Simulation summary

HfZrO4 in Pc, La on Zr's site next to W on Hf's site, an ordered alloy by HSE (remark: some electrons of La_Zr–W_Hf(-4) may be the host's own; some electrons of W_Hf(-3) may be the host's own) → binding energy ((La_Zr–W_Hf)^-4 from La_Zr^-1 + W_Hf^-3, > 0 is attractive) -0.06 eV
(001) LuInO3 surface in Pnma, thickness t = 10.8 Å by HSE → surface energy per unit area 1.4 J m-2
AgTaS3 in Cmcm, electrons by r2SCAN + SOC (remark: The undoped crystal's own electrons and holes change the coefficient by 10 μV/K or more up to 10¹⁹ per cm³ at 300 K, up to 10²⁰ at 600 K and up to 10²⁰ at 900 K, and the second set's often at heavier doping and lower temperature too. Those values, of which some even have their sign reversed, hang on the gap, and on giving electrons and holes the same relaxation time. r2SCAN usually makes a gap too narrow. HSE06 gives these bands a gap of 0.41 eV) → (S²σ/τ)_max at T = 300 K subject to abs(S) ≥ 100 μV/K 2.6 ×10¹⁰ W/(m K² s), (S²σ/τ)_max at T = 600 K subject to abs(S) ≥ 100 μV/K 8.2 ×10¹⁰ W/(m K² s), (S²σ/τ)_max at T = 900 K subject to abs(S) ≥ 100 μV/K 19 ×10¹⁰ W/(m K² s)
Na4Zn2SnGe in Amm2 by r²SCAN → electric field gradient Vzz at Ge -0.94 ×10²¹ V/m², EFG asymmetry parameter η at the Ge site 0.48, magnitude of the Ge quadrupole coupling constant 4.47 MHz, highest-frequency Ge NQR line 0.731 MHz
orthorhombic Cu4SnS4 by r²SCAN → partial DOS of Cu 3d states at EF per eV and Cu atom 0.006, partial DOS of Sn 5s states at EF per eV and Sn atom 0.00, partial DOS of Sn 5p states at EF per eV and Sn atom 0.00, partial DOS of S 3p states at EF per eV and S atom 0.007
Cu2CdGeSe4 (copper cadmium germanium selenide) in Pc by r2SCAN + SOC (remark: The undoped crystal's own electrons and holes change the coefficient by 10 μV/K or more up to 10¹⁸ per cm³ at 300 K, up to 10¹⁹ at 600 K and up to 10²⁰ at 900 K, and the second set's often at heavier doping and lower temperature too. Those values, of which some even have their sign reversed, hang on the gap, and on giving electrons and holes the same relaxation time. r2SCAN usually makes a gap too narrow. HSE06 gives these bands a gap of 0.85 eV) → smallest principal value of intrinsic σ/τ at 300 K 0.037 ×10¹⁸ per Ω m s, smallest principal value of intrinsic σ/τ at 600 K 0.47 ×10¹⁸ per Ω m s, smallest principal value of intrinsic σ/τ at 900 K 1.3 ×10¹⁸ per Ω m s
defect chalcopyrite zinc gallium selenide in I-4, antisite selenium on the gallium sublattice (SeGa), 2b position, fractional coordinates 0, 0, 0.5 by r2SCAN with HSE06 band edges (remark: further charges may be stable) → 0–0 transition energy for hole capture starting from charge state -1 1.39 eV, dFC (hole capture, initial charge state -1) 0.29 eV, mean phonon energy of the q → q + 1 hole-capture transition with q = -1 20 meV, Huang–Rhys factor S (lower bound, hole capture, q = -1) 14.4, crossing-point barrier for nonradiative multiphonon hole capture by the center in charge state -1 1.03 eV, PL peak position for radiative hole capture by the -1 charge state 1.10 eV
Mn3FeNb8O24 in P2 by r2SCAN+U shifted to the HSE06 gap → theoretical absorption onset energy minus bandgap 0.13 eV, direct absorption onset at α = 10 μm⁻¹ 3.36 eV, direct optical absorption coefficient α at λ = 589 nm 0.00 per μm, ideal solar conversion efficiency of a 0.5 micron thick PV cell without phonon-assisted absorption 7.0 %
Sc2Ni2Ge in Immm, +1% biaxial strain in the (010) plane by HSE → volume 16 Å3/atom
Sr2Au3ZnAl4 in P-4m2 by r²SCAN → B0 78 GPa
Sc3MgN in P2_1/m by r²SCAN → number of electrons outside the atoms per formula unit 0.16
BaGa2GeSe6 (BGGSe) in P1 by r²SCAN → NLO coefficient d_powder 29.1 pm/V, d_max for E(2ω) ∥ E(ω) 47.2 pm/V, Miller's ratio 0.165 pm/V